Calculated properties

Mg2Ga (P-62c, No. 190) / r²SCAN / mean atoms-in-molecules (AIM) charge on Mg 1.45 e / mean atoms-in-molecules (AIM) charge on Ga -2.90 e
Y5Si3 (I4/mcm, No. 140) / r²SCAN / mean atoms-in-molecules (AIM) charge on Y 1.36 e / mean atoms-in-molecules (AIM) charge on Si -2.24 e
CrPd6Sb (P4/mmm, No. 123) / r²SCAN / mean atoms-in-molecules (AIM) charge on Cr 1.00 e / mean atoms-in-molecules (AIM) charge on Pd -0.28 e / mean atoms-in-molecules (AIM) charge on Sb 0.68 e
WO(P2O7) (C2/m, No. 12) / r²SCAN+rVV10 / mean atoms-in-molecules (AIM) charge on W 3.20 e / mean atoms-in-molecules (AIM) charge on P 3.91 e / mean atoms-in-molecules (AIM) charge on O -1.38 e
Ba3Cr2S6 (R-3c, No. 167) / r²SCAN / mean atoms-in-molecules (AIM) charge on Ba 1.48 e / mean atoms-in-molecules (AIM) charge on Cr 1.40 e / mean atoms-in-molecules (AIM) charge on S -1.21 e
Ca2LaSc (P4mm, No. 99) / r²SCAN / mean atoms-in-molecules (AIM) charge on Ca 0.85 e / mean atoms-in-molecules (AIM) charge on La -0.42 e
LaAgOTe (P4/nmm, No. 129) / r²SCAN / mean atoms-in-molecules (AIM) charge on Ag 0.16 e / mean atoms-in-molecules (AIM) charge on La 2.03 e / mean atoms-in-molecules (AIM) charge on O -1.36 e / mean atoms-in-molecules (AIM) charge on Te -0.83 e
alpha-K2TaF7 / r²SCAN / mean atoms-in-molecules (AIM) charge on K 0.92 e / mean atoms-in-molecules (AIM) charge on Ta 3.28 e / mean atoms-in-molecules (AIM) charge on F -0.73 e
ordered Cs0.5Rb0.5ZnSb (P-3m1, No. 164) / r²SCAN+rVV10 / mean atoms-in-molecules (AIM) charge on Cs 0.72 e / mean atoms-in-molecules (AIM) charge on Rb 0.75 e / mean atoms-in-molecules (AIM) charge on Zn 0.18 e / mean atoms-in-molecules (AIM) charge on Sb -0.91 e
Tl2PbHfTe4 (C2/c, No. 15) / r²SCAN+rVV10 / mean atoms-in-molecules (AIM) charge on Tl 0.47 e / mean atoms-in-molecules (AIM) charge on Pb 0.77 e / mean atoms-in-molecules (AIM) charge on Hf 1.85 e / mean atoms-in-molecules (AIM) charge on Te -0.89 e
Pt5Zn2Ga (Pbam, No. 55) / r²SCAN / mean atoms-in-molecules (AIM) charge on Pt -0.48 e / mean atoms-in-molecules (AIM) charge on Zn 0.76 e / mean atoms-in-molecules (AIM) charge on Ga 0.89 e
BaSi2TeO8 (C2/m, No. 12) / r²SCAN / mean atoms-in-molecules (AIM) charge on Ba 1.71 e / mean atoms-in-molecules (AIM) charge on Si 3.31 e / mean atoms-in-molecules (AIM) charge on Te 3.64 e / mean atoms-in-molecules (AIM) charge on O -1.50 e
NiScTeO6 (P42nm, No. 102) / r²SCAN+U / mean atoms-in-molecules (AIM) charge on Ni 1.54 e / mean atoms-in-molecules (AIM) charge on Sc 2.15 e / mean atoms-in-molecules (AIM) charge on Te 3.45 e / mean atoms-in-molecules (AIM) charge on O -1.19 e
La6OsPt2Cl3 (C2/m, No. 12) / r²SCAN+rVV10 / mean atoms-in-molecules (AIM) charge on La 1.45 e / mean atoms-in-molecules (AIM) charge on Os -2.11 e / mean atoms-in-molecules (AIM) charge on Pt -1.97 e / mean atoms-in-molecules (AIM) charge on Cl -0.89 e
Sc2Rh (Fddd, No. 70) / r²SCAN / mean atoms-in-molecules (AIM) charge on Sc 1.23 e / mean atoms-in-molecules (AIM) charge on Rh -2.46 e
BaCaPt8B2 (P6/mmm) / r²SCAN / mean atoms-in-molecules (AIM) charge on Ba 1.32 e / mean atoms-in-molecules (AIM) charge on Ca 1.47 e / mean atoms-in-molecules (AIM) charge on Pt -0.44 e / mean atoms-in-molecules (AIM) charge on B 0.37 e